First-principles data

GGA-PBEsol predicts that ZrTaCSn in No. 156 (ordered P3m1 structure with 33% unlike-atom pairs) (remark: doubtful) has an E − E(P3̄m1 ordering) of -1.131 meV per atom.